Computed values

AM05 run on zinc-blende ZnS (F-43m), -0.5% uniaxial strain along [111] finished: computed minimum direct band gap = 2.413 eV [measured: unstrained ZnS (cubic, F-43m): band gap 3.8 eV (single crystal)]
r²SCAN run on B2 YIr (Pm-3m) (remark: doubtful) finished: mean density of states in a window of roughly ±0.2 eV centred on EF = 0.212 states/eV per atom, ⟨vF⟩ = 2.303 10⁵ m/s
r²SCAN run on tetragonal W2Ti (No. 139) finished: formation energy = -0.03 eV atom⁻¹
PBEsol run on Cu2Sb (P4/nmm) finished: ρ = 8.74 g cm⁻³, total density of states (TDOS) at EF = 0.29 per eV per atom [measured: density 8.42 g/cm³ (cuprostibite, calculated from cell, natural mineral, X-ray)]
r²SCAN run on hexagonal CuSeCN (No. 186) finished: maximum eigenvalue of the hole effective-mass tensor = 0.897 mₑ, energy separation between the highest and second-highest valence bands at the VBM k-point = 0.00 eV
PBEsol run on cubic Li (No. 229), -0.8% equibiaxial strain in (001) finished: ρ = 0.568 g cm⁻³, nearest-neighbor distance averaged over all atoms = 2.977 Å, min. Li–1NN distance = 2.977 Å, longest Li bond length in the first coordination shell = 2.977 Å, strain along the (001) plane normal = 1.835 % [measured: unstrained Li (Im-3m): density 0.53 g/cm³]
PBEsol run on Co2IrAl3 (P-3m1) finished: formation energy = -0.73 eV atom⁻¹
DD-r²SCANH run on orthorhombic perovskite CaKF3 finished: computed bandgap energy = 12.79 eV [measured: band gap 10.86 eV]
r²SCAN run on K3FeTe2O9 (P63/mmc) finished: maximum local magnetic moment = 3.94 μB, magnetisation μ0M = 0.00 T, lowest energy among non-FM spin configurations, referenced to FM = -35 meV per magnetic atom
r²SCAN run on monoclinic Cr2MnTeS3 (No. 8) finished: total magnetic moment per atom = 1.57 μ_B/atom
r²SCAN run on cubic Li3Ga3B4O12 (No. 220) finished: electronic contribution to the dielectric constant from r2SCAN = 2.37
r²SCAN+D3(BJ) run on monoclinic SbAsO4 (No. 11), freestanding sheet, number of layers: 2 finished: cleavage energy = 0.49 J/m2
HSE06 run on NaLuO2 (R-3m) finished: volume = 13.2 A^3/atom
GW (G0W0 from PBE) run on zinc-blende InP (No. 216) finished: computed bandgap energy = 1.28 eV [measured: band gap 1.34 eV (cubic, 293 K)]
LDA run on monoclinic ordered Sn0.5Si0.5O2 (No. 5), +3% equibiaxial strain in (010) (remark: doubtful) finished: harmonic average of the effective mass of holes over crystal directions = 5.834 mₑ
HSE06 run on rock-salt BaS finished: computed bandgap energy = 3.12 eV [measured: band gap 4.0 eV]